DFT results

Compound	Space group	Case	Functional	Result
CHf2N4Ti3	R-3m	-	r²SCAN+SOC	density of states within about 0.4 eV of the Fermi energy 0.353 states/eV per atom
Se4SnZr	P2/m	Sb substituting for Se (next to 2 Sn and 1 Zr), site fraction 1/16	r2SCAN	density of states within about 0.4 eV of the Fermi energy 0.230 states/eV per atom
Ta7W	Im-3m	-	PBEsol	density of states within about 0.4 eV of the Fermi energy 1.151 states/eV per atom; Hill-averaged shear modulus GH 71.34 GPa; E_VRH 193.2 GPa; elastic stiffness coefficient c11 307.3 GPa; elastic stiffness coefficient c12 176.7 GPa; elastic stiffness coefficient c44 75.64 GPa
Os2Y	P63/mmc	cell parameters taken from ZrOs2	PBE	density of states within about 0.4 eV of the Fermi energy 0.887 states/eV per atom
HfV2TiSi8	Amm2	-	LDA	density of states within about 0.4 eV of the Fermi energy 0.515 states/eV per atom
Ti3Se4	P63/m	-	r2SCAN	density of states within about 0.4 eV of the Fermi energy 0.596 states/eV per atom